Simulation summary

* PdPt5 (space group No. 12): GGA-PBEsol unit-cell volume (Z = 2) 179.2 Å³